Formula & Space group & System & Theory & Remark & Result \\
\hline
wurtzstannite Cu$_{2}$ZnSnS$_{4}$ & - & holes & r²SCAN with spin–orbit coupling & The undoped crystal's own electrons and holes change the coefficient by 10 μV/K or more up to 10¹⁹ per cm³ at 600 K and up to 10²⁰ at 900 K, and the second set's often at heavier doping and lower temperature too. Those values, of which some even have their sign reversed, hang on the gap, and on giving electrons and holes the same relaxation time. r2SCAN usually makes a gap too narrow. HSE06 gives these bands a gap of 1.22 eV & highest power factor over relaxation time (300 K) 9.1 ×10¹⁰ W/(m K² s); highest power factor over relaxation time (600 K) 26 ×10¹⁰ W/(m K² s); highest power factor over relaxation time (900 K) 41 ×10¹⁰ W/(m K² s) \\
Bi2SnSe4 & R-3m & electrons & r²SCAN with spin–orbit coupling & The undoped crystal's own electrons and holes change the coefficient by 10 μV/K or more up to 10¹⁸ per cm³ at 300 K, up to 10¹⁹ at 600 K and up to 10²⁰ at 900 K, and the second set's often at heavier doping and lower temperature too. Those values, of which some even have their sign reversed, hang on the gap, and on giving electrons and holes the same relaxation time. r2SCAN usually makes a gap too narrow. HSE06 gives these bands a gap of 0.20 eV & highest power factor over relaxation time (with a coefficient of at least 100 microvolt per K, 300 K) 1.6 ×10¹⁰ W/(m K² s); highest power factor over relaxation time (with a coefficient of at least 100 microvolt per K, 600 K) 4.0 ×10¹⁰ W/(m K² s) \\
SrY$_{2}$S$_{4}$ & Cmcm & electrons & HSE06 with spin–orbit coupling & - & highest power factor over relaxation time (300 K) 4.1 ×10¹⁰ W/(m K² s); highest power factor over relaxation time (600 K) 11 ×10¹⁰ W/(m K² s); highest power factor over relaxation time (900 K) 20 ×10¹⁰ W/(m K² s) \\
Ag$_{2}$BeSnS$_{4}$ & I-42m & holes & HSE06 with spin–orbit coupling & - & highest power factor over relaxation time (300 K) 16 ×10¹⁰ W/(m K² s); highest power factor over relaxation time (600 K) 38 ×10¹⁰ W/(m K² s); highest power factor over relaxation time (900 K) 54 ×10¹⁰ W/(m K² s) \\
Ba6PtS5 & C2/m & electrons & r²SCAN with spin–orbit coupling & - & highest power factor over relaxation time (300 K) 13 ×10¹⁰ W/(m K² s); highest power factor over relaxation time (600 K) 12 ×10¹⁰ W/(m K² s); highest power factor over relaxation time (900 K) 12 ×10¹⁰ W/(m K² s) \\
SiTe & Cm & electrons & HSE06 with spin–orbit coupling & - & highest power factor over relaxation time (with a coefficient of at least 100 microvolt per K, 300 K) 15 ×10¹⁰ W/(m K² s) \\
La$_{3}$(TeO$_{6}$)(BO$_{3}$) & P6$_{3}$ & holes & HSE06 with spin–orbit coupling & The holes are so heavy that they may hop rather than move in bands, which the calculation assumes & highest power factor over relaxation time (300 K) 3.8 ×10¹⁰ W/(m K² s); highest power factor over relaxation time (600 K) 6.0 ×10¹⁰ W/(m K² s); highest power factor over relaxation time (900 K) 6.5 ×10¹⁰ W/(m K² s) \\
BaAgBiSe$_{3}$ & P2$_{1}$/m & holes & r²SCAN with spin–orbit coupling & The undoped crystal's own electrons and holes change the coefficient by 10 μV/K or more up to 10¹⁸ per cm³ at 600 K and up to 10¹⁹ at 900 K, and the second set's often at heavier doping and lower temperature too. Those values, of which some even have their sign reversed, hang on the gap, and on giving electrons and holes the same relaxation time. r2SCAN usually makes a gap too narrow. HSE06 gives these bands a gap of 1.00 eV & highest power factor over relaxation time (300 K) 8.9 ×10¹⁰ W/(m K² s); highest power factor over relaxation time (600 K) 12 ×10¹⁰ W/(m K² s); highest power factor over relaxation time (900 K) 14 ×10¹⁰ W/(m K² s) \\
Sc4Zr3O12 & P1 & electrons & HSE06 with spin–orbit coupling & - & highest power factor over relaxation time (300 K) 4.2 ×10¹⁰ W/(m K² s); highest power factor over relaxation time (600 K) 6.0 ×10¹⁰ W/(m K² s); highest power factor over relaxation time (900 K) 7.3 ×10¹⁰ W/(m K² s) \\
alpha-CuAlCl$_{4}$ & - & holes & HSE06 with spin–orbit coupling & The holes are so heavy that they may hop rather than move in bands, which the calculation assumes & highest power factor over relaxation time (300 K) 3.5 ×10¹⁰ W/(m K² s); highest power factor over relaxation time (600 K) 5.3 ×10¹⁰ W/(m K² s); highest power factor over relaxation time (900 K) 5.4 ×10¹⁰ W/(m K² s) \\
YNbRh$_{2}$Sb$_{2}$ & Pmn2$_{1}$ & holes & HSE06 with spin–orbit coupling & - & highest power factor over relaxation time (with a coefficient of at least 100 microvolt per K, 300 K) 5.6 ×10¹⁰ W/(m K² s) \\
Ba2GaSbO & P21/m & electrons & r²SCAN with spin–orbit coupling & The undoped crystal's own electrons and holes change the coefficient by 10 μV/K or more up to 10¹⁸ per cm³ at 600 K and up to 10¹⁹ at 900 K, and the second set's often at heavier doping and lower temperature too. Those values hang on the gap, and on giving electrons and holes the same relaxation time. r2SCAN usually makes a gap too narrow. HSE06 gives these bands a gap of 0.51 eV & highest power factor over relaxation time (600 K) 24 ×10¹⁰ W/(m K² s); highest power factor over relaxation time (900 K) 36 ×10¹⁰ W/(m K² s) \\
α-CsHF$_{2}$ & - & electrons & HSE06 with spin–orbit coupling & - & highest power factor over relaxation time (300 K) 3.0 ×10¹⁰ W/(m K² s); highest power factor over relaxation time (600 K) 8.4 ×10¹⁰ W/(m K² s); highest power factor over relaxation time (900 K) 15 ×10¹⁰ W/(m K² s) \\
beta-ZrI$_{2}$ & - & holes & r²SCAN with spin–orbit coupling & The undoped crystal's own electrons and holes change the coefficient by 10 μV/K or more up to 10¹⁸ per cm³ at 300 K, up to 10²⁰ at 600 K and up to 10²⁰ at 900 K, and the second set's often at heavier doping and lower temperature too. Those values, of which some even have their sign reversed, hang on the gap, and on giving electrons and holes the same relaxation time. r2SCAN usually makes a gap too narrow. HSE06 gives these bands a gap of 0.65 eV & highest power factor over relaxation time (300 K) 6.6 ×10¹⁰ W/(m K² s); highest power factor over relaxation time (600 K) 15 ×10¹⁰ W/(m K² s); highest power factor over relaxation time (900 K) 24 ×10¹⁰ W/(m K² s) \\
tetragonal LaOF & - & holes & r²SCAN with spin–orbit coupling & - & highest power factor over relaxation time (300 K) 35 ×10¹⁰ W/(m K² s); highest power factor over relaxation time (600 K) 53 ×10¹⁰ W/(m K² s); highest power factor over relaxation time (900 K) 57 ×10¹⁰ W/(m K² s) \\
Ba$_{2}$PN$_{3}$ & P-1 & holes & r²SCAN with spin–orbit coupling & - & highest power factor over relaxation time (300 K) 17 ×10¹⁰ W/(m K² s); highest power factor over relaxation time (600 K) 23 ×10¹⁰ W/(m K² s); highest power factor over relaxation time (900 K) 22 ×10¹⁰ W/(m K² s) \\